Computed values

Zn2HfO4 (C2/m) by DFT (r2SCAN) -> vibrational entropy at 50 K 13.3 J/(mol K), vibrational entropy at 100 K 43.4 J/(mol K), vibrational entropy at 200 K 103.6 J/(mol K), vibrational entropy at 298 K 153.3 J/(mol K), vibrational entropy at 600 K 260.4 J/(mol K), vibrational entropy at 1000 K 345.8 J/(mol K)
Fr2SrV4O12 (P4/mmm) by r2SCAN+U -> vibrational entropy at 50 K 72 J/(mol K), vibrational entropy at 100 K 180 J/(mol K), vibrational entropy at 200 K 359 J/(mol K), vibrational entropy at 298 K 492 J/(mol K), vibrational entropy at 600 K 771 J/(mol K), vibrational entropy at 1000 K 999 J/(mol K)